Calculated properties

GGA-PBEsol run on ordered W0.5Mo0.5Ge2 (P4/mmm) finished: mass density = 10.61 g cm⁻³, avg. NN distance r_NN = 2.672 Å, cell parameter a = 3.300 Å, unit-cell edge length c = 8.194 Å, mean distance d_avg of the 10 nearest atoms from the W site = 2.706 Å
r²SCAN run on Ir5Eu (P6/mmm) finished: maximum local magnetic moment = 6.53 μB, μ_0M = 0.61 T, absolute value of the spin polarization at E_F = 38 %, energy advantage of parallel spin alignment over the best alternative arrangement = 31 meV per magnetic atom
r²SCAN run on WOsCs2O8 (I-42m) finished: high-frequency dielectric constant = 3.08, lowest optical phonon frequency at Γ = -26 cm-1, highest zone-centre vibrational frequency including the LO shift = 1010 cm-1
GGA-PBEsol run on ordered Cd0.5Zn0.5S (P-4m2), biaxial ε_∥ = +1.2%, (001) plane finished: elastic tensor component C33 = 85.56 GPa, elastic tensor component C44 = 34.03 GPa, strain energy per atom = 0.998 meV per atom, mean in-plane stress σ_∥ (positive = tensile) = 0.763 GPa, polycrystalline Poisson's ratio ν (Hill average) = 0.341, polycrystalline longitudinal sound velocity = 4.679 km/s